InAlSe3 (Cmc21) by r2SCAN+rVV10 → mdh* 3.3 mₑ, 300 K effective density of valence-band states NV 1.5e+20 per cm³, ΔE(VB1–VB2) 0.03 eV
Co1 S6 Ta2 (No. 12) by r2SCAN+rVV10 → mdh* 4.0 mₑ, 300 K effective density of valence-band states NV 2e+20 per cm³, energy separation to the next valence band of the same spin 0.16 eV